DFT results

[r²SCAN+U] NaCuO2 (Pnma, No. 62), temperature: 300: c-axis lattice thermal conductivity at 300 K from the Boltzmann transport equation with r2SCAN+U = 4.47 W m-1 K-1